{"compound": "amorphous As11Se89", "method": "r²SCAN with HSE06's shift", "remark": "a learned potential made the glass; this method failed a lab check: Tauc gap, between like materials", "calculated Tauc-plot optical bandgap [eV]": 1.428}
{"compound": "amorphous Sb33Ge26As11Te30", "method": "r²SCAN with HSE06's shift", "remark": "a learned potential made the glass; this method failed a lab check: Tauc gap, between like materials", "calculated Tauc-plot optical bandgap [eV]": 0.221}